rhombohedral Al4Ir2CoLa [R-3m], 193Ir Mössbauer spectrum by r²SCAN -> Ir Mössbauer shift δ (w.r.t. Ir metal) 0.68 mm/s
tetragonal Al2CuO4 [I41/amd] by r²SCAN -> K_0 204 GPa
hexagonal Sn2FeZr3Hf3 [P-62m] by r²SCAN -> mean Bader charge on hafnium atoms 0.79 e, mean Bader charge on zirconium atoms 1.00 e, mean Bader charge on iron atoms -2.05 e, mean Bader charge on tin atoms -1.67 e
rhombohedral ThCe3Cs3Se8 [R-3m] by HSE06 -> computed band-gap energy 2.9 eV
tetragonal ordered Mg0.25Cd0.25Zn0.5Te [I-42m], vacancy on the magnesium sublattice by HSE06 (remark: further charges may be stable) -> transition level (0/2+) above E_v 0.22 eV, transition level (0/2+) below E_c 2.02 eV, transition level (2−/0) above E_v 0.71 eV, transition level (2−/0) below E_c 1.53 eV
monoclinic NpRb3F6 [P21/c] by r2SCAN shifted to the HSE06 gap -> n(589 nm) at 16° from c 1.46, refractive index n_b at 589 nm 1.46, refractive index for 589 nm light polarised at an angle of 49° to the a-axis 1.49
orthorhombic HoPS [Pnma] by r²SCAN -> valence-band separation E_v1 − E_v2 0.00 eV
monoclinic Ba2LiGeH [P21/m] by r2SCAN+rVV10 -> number of electrons in occupied 5p states per Ba atom 6.0, occupied Ba 5p band center relative to the valence band maximum -13.97 eV, number of electrons in occupied 4s states per Ge atom 1.7, occupied Ge 4s band center relative to the valence band maximum -7.05 eV, number of electrons in occupied 4p states per Ge atom 4.4, occupied Ge 4p band center relative to the valence band maximum -0.85 eV
tetragonal BiAl2La5 [I4/mcm] by r²SCAN -> DOS at the Fermi level 0.84 per eV per atom
tetragonal BeHg4Se5 [I-4], negative charge carriers (e⁻) by r2SCAN + SOC (remark: The undoped crystal's own electrons and holes change the coefficient by 10 μV/K or more up to 10¹⁸ per cm³ at 600 K and up to 10¹⁹ at 900 K, and the second set's often at heavier doping and lower temperature too. Those values hang on the gap, and on giving electrons and holes the same relaxation time. r2SCAN usually makes a gap too narrow. HSE06 gives these bands a gap of 0.50 eV) -> Seebeck coefficient at 600 K and a carrier concentration of 1e+18 cm⁻³ -101 μV K⁻¹, Seebeck coefficient at 600 K and a carrier concentration of 1e+19 cm⁻³ -81 μV K⁻¹
HoNi2B2C [I4/mmm] by r²SCAN -> B–C nearest-neighbor distance 1.49 angstrom, Ni–B nearest-neighbor distance 2.07 angstrom, Ho–C nearest-neighbor distance 2.47 angstrom
Ni8Sn2Sb [Immm], (001) surface, 5.5 Å film by r2SCAN+rVV10 -> γ_surf 2.2 J/m²
MgZn2O3 [I-4m2], -2.25% biaxial strain in the (110) plane, other dimensions held by PBEsol+D3 -> E_strain 11.25 meV per atom, half-trace of the in-plane stress tensor (compression negative) -6.899 GPa
Cr3PdN [P-4m2] by r²SCAN -> logarithmic derivative of the magnetic moment with respect to volume 0.92, bulk modulus 147 GPa
trigonal NiCo4Ru [P3m1] by LDA -> formation energy per atom 0.1 eV atom⁻¹
triclinic C6H22CuN4O8 [P-1] by r2SCAN+rVV10 -> VBM offset between the two spin channels 0.49 eV, opposite-spin conduction band edge above the CBM 2.37 eV
Ba2CuZn3Ga4 [P-4m2] by r²SCAN -> DOS at the Fermi level 0.49 per eV per atom
tetragonal CuAlTe2(001)/cubic GaSb(100) junction, fit 2 by r2SCAN+rVV10 with dielectric-dependent hybrid r2SCAN band edges (remark: not checked against measurements) -> valence band offset E_v(film) − E_v(substrate) -0.35 eV, conduction band offset E_c(film) − E_c(substrate) 1.32 eV
alpha-AlF3 [R-3c], substitutional titanium impurity at the aluminum site by r2SCAN with HSE06 band edges -> unpaired electron count at charge +1 0.00, unpaired electron count at charge 0 1, unpaired electron count at charge -1 2
orthorhombic AlHfGe [Cmcm], -0.75% biaxial strain in the (001) plane by r²SCAN -> cell length a 3.813 angstrom, b lattice parameter 14.34 angstrom, unit-cell parameter c 3.848 angstrom, volumetric mass density 8.781 g cm⁻³, ⟨d_NN⟩ 2.718 angstrom, shortest bond length from Hf to its first coordination sphere 2.723 angstrom
orthorhombic Al3Pt5 [Pbam] by r²SCAN -> phonon cut-off frequency ν_max 368 cm-1, average phonon frequency ⟨ω⟩ 169 cm-1, first-moment Debye temperature 324 K, maximum phonon gap 9 cm-1, ZPE 31.4 meV per atom, isochoric specific heat capacity (298 K) 0.176 J/(g K)
tetragonal Ni2Mg2Ca [I4/mmm] by r²SCAN -> bandwidth of hyperbolic dispersion 0.00 eV, ⟨ε_2^inter⟩ (800–2500 nm) 29
monoclinic Ga2Ba3Ge4 [C2/m] by r²SCAN -> Ga–Ge nearest-neighbor distance 2.54 angstrom, Ba–Ga nearest-neighbor distance 3.35 angstrom, Ba–Ge nearest-neighbor distance 3.36 angstrom
orthorhombic MgCaBaAsP [Cmc21], excess electron self-trapped as a small polaron by r2SCAN+rVV10 (remark: no self-trapped carrier was found) -> stabilisation energy of the self-trapped state 0.00 eV